Computed values

At the Boltzmann equation in PET-MAD, on a structure that the potential relaxed and DFT didn't level, MgZn₂O₃ (P3m1, trigonal) (temperature: 300) shows an average phonon thermal conductivity at 300 K from Boltzmann transport with an ML potential of 39.80 W/(m K), a MLIP-BTE lattice thermal conductivity κL in the best-conducting direction at 300 K of 44.18 W/(m K), a phonon thermal conductivity κph in the direction where it is lowest, from the Boltzmann equation with an ML potential at 300 K of 31.02 W/(m K), a κL anisotropy (max/min) at 300 K from the phonon BTE with an ML potential of 1.42, an orientation-averaged phonon thermal conductivity at 300 K excluding phonon-isotope scattering (BTE with MLIP force constants) of 43.39 W/(m K) and a mode-averaged relative phonon linewidth ⟨Γ/ω⟩ (MLFF + BTE, 300 K) of 0.77 %.